DFT results

When BaCuTeF [P4/nmm] is calculated with DFT-r2SCAN, the calculated density is 6.27 g cm⁻³.